DFT results

nickel trifluoride (NiF3) in R-3
functional: r2SCAN+U
unit cell volume (hexagonal axes): 257.3 Å³
number of formula units Z: 6
volume per atom: 10.72 Å³

ZrTiNb2Si2 in P4mm
functional: GGA-PBEsol
unit cell volume: 101.8 Å³
number of atoms in the cell: 6

B2 ScCu in Pm-3m
functional: r2SCAN+rVV10
unit cell volume: 33.52 Å³
number of formula units Z: 1

Ta2Ni12LiCsO18 in C2/m
functional: r2SCAN+U
unit cell volume (68 atoms): 785.4 Å³

GaInAg2Te2Se2 in C2
functional: r²SCAN
unit cell volume: 469.3 Å³
number of formula units Z: 2
volume per atom: 29.33 Å³

VNa2KO4 in I-42m
functional: r²SCAN
unit cell volume (16 atoms): 238.7 Å³

AuNaAs2I8 in C2
functional: r²SCAN
unit cell volume: 960.7 Å³
number of formula units Z: 2
volume per atom: 40.03 Å³

Au3K2 in Immm
functional: GGA-PBEsol
unit cell volume: 264.2 Å³
number of atoms in the cell: 10

AgPd3Sc in Cm
functional: GGA-PBEsol
unit cell volume (10 atoms): 158.0 Å³

AlGaSc3N5 in R3m
functional: r2SCAN+rVV10
unit cell volume (hexagonal axes): 308.8 Å³
number of formula units Z: 3

Ti3ON3 in Cmcm
functional: r²SCAN
unit cell volume: 272.7 Å³
number of atoms in the cell: 28

Ti4CN in I-4m2
functional: r²SCAN
unit cell volume (Z = 2): 156.0 Å³

Sn16Sr5Ba3 in Pm
functional: GGA-PBEsol
unit cell volume (24 atoms): 757.4 Å³

CaBaCs4H8 in P4/nmm
functional: r²SCAN
unit cell volume: 700.6 Å³
number of formula units Z: 2
volume per atom: 25.02 Å³

Cu3NiW2Ti2Sc in I4mm
functional: r²SCAN
unit cell volume (18 atoms): 259.4 Å³

Rb2UBr4F2 in C2/m
functional: r2SCAN+U
unit cell volume (18 atoms): 564.8 Å³